DFT results

Ga4SeS3 (space group Pm) | DFT-PBEsol | unit cell volume: 182.4 Å³ | number of atoms in the cell: 8
rhombohedral Lu₃Ir₇B₂ (space group No. 166) | DFT (r2SCAN) | unit-cell volume (hexagonal axes): 551.2 Å³ | number of formula units Z: 3